Simulation summary

## ZrTi₂AgN (space group P4/mmm)
DFT-r2SCAN results
average Bader volume of Zr: 14.3 Å³
average Bader volume of Ti: 11.9 Å³
average Bader volume of Ag: 26.8 Å³
average Bader volume of N: 12.1 Å³